DFT results

Within r2SCAN+rVV10, a neutral Al vacancy in InAl3Sb4 [No. 215] (Al-rich) is found to have a formation energy without structural relaxation of 3.39 eV.
A neutral S vacancy in calcium thioaluminate [No. 70] (site 32h at 0.0 0.34 0.5, S-rich) was studied in DFT (r2SCAN), where its formation energy without structural relaxation equals 4.52 eV and its net magnetic moment change Δμ equals 0.0 Bohr magnetons.